Calculated properties

compound  symmetry  case  functional  remark  result
CaPdGa  Pnma, #62  -  r2SCAN meta-GGA  -  unscreened plasma frequency 4.24 eV; root mean square (RMS) electron velocity on the Fermi surface 4.94 ×10⁵ m/s; figure of merit ρ0λ 14.5 ×10⁻¹⁶ Ω m²; minimum unscreened plasma frequency 3.15 eV; largest principal value of ωp 5.08 eV; resistivity scaling figure of merit ρλ for the best axis 10.8 ×10⁻¹⁶ Ω m²
Ba3GaN3  P63/m  -  QSGW  -  computed band gap Eg 1.9 eV
Ca2IrPd3As4  P-4m2  -  r2SCAN meta-GGA  -  occupation n_4p per As atom 3.7; occupied As 4p band center relative to the Fermi level -4.14 eV
MoO₂  Pnma, #62  -  r2SCAN meta-GGA  -  intermediate principal plasma energy normalized to the largest 0.28; total solar absorptance of a smooth, flat surface 64 %; visible light transmittance of a film 200 nm thick 3 %; quasi-static Q_LSPR (−ε1/ε2) at 555 nm 0.00; reflectivity at 555 nm 30 %; difference in %R between polarizations (λ = 555 nm) 22 points
Th₃Ge₂  P4/mbm, #127  -  r2SCAN meta-GGA  -  ΔHf -0.8 eV atom⁻¹
In₂O(PO₄)  P1̄, #2  (001) face, O-terminated, with In beneath, from the bulk band edges  HSE06 hybrid DFT  -  surface IP 6.8 eV
Ba2Ru2Ga5  P4/mmm  -  r2SCAN meta-GGA  metallic, and in good metals electrons carry most of the heat  bulk/shear modulus ratio 2.34; compressional wave velocity 3.89 km/s; transverse elastic wave velocity vt 2.03 km/s; Debye velocity 2.27 km/s; Debye temperature TD 228 K; κph,min 0.50 W m⁻¹ K⁻¹
Cs₃BiTe₃  Pnma, #62  -  Boltzmann equation in r²SCAN+rVV10  -  Wigner coherence term as a fraction of the total lattice thermal conductivity at 300 K (r2SCAN, Boltzmann transport) 35.00 %; lattice thermal conductivity anisotropy ratio κ_max/κ_min at 300 K (BTE, r2SCAN) 1.24; smallest principal value of the lattice thermal conductivity tensor at 300 K from the Boltzmann transport equation with r²SCAN 0.22 W m⁻¹ K⁻¹; average frequency-normalised phonon linewidth at 300 K (Boltzmann transport, r2SCAN) 6.00 %; mean phonon thermal conductivity κph at 300 K calculated using r2SCAN with van der Waals corrections 0.24 W m⁻¹ K⁻¹
Eu2O2S  P-3m1  -  r2SCAN meta-GGA  -  EFG Vzz (O) -0.85 ×10²¹ V/m²; quadrupole asymmetry parameter for oxygen 0.00; size of the O NMR quadrupolar coupling CQ 0.528 MHz; highest ν_NQR(O) 0.158 MHz; EFG Vzz (S) 3.35 ×10²¹ V/m²; quadrupole asymmetry parameter for sulfur 0.00
Ag₃MgF₆  P2₁/c, #14  -  r2SCAN meta-GGA  -  compression modulus 73 GPa
ScZrIr₂Ga₄  Amm2, #38  -  r2SCAN meta-GGA  -  CIE L* 76; CIE a* 5; CIELAB b* 3; chroma (C*ab) 6
Zr₂SiP₃  P4̄m2, #115  -  r2SCAN meta-GGA  -  intensity reflection coefficient at 450 nm 48 %; intensity reflection coefficient at 550 nm 46 %; intensity reflection coefficient at 633 nm 46 %; intensity reflection coefficient at 650 nm 46 %